## Ge2NiY [Cmcm]
SG4 results
conventional cell volume: 275.7 Å³
number of formula units Z: 4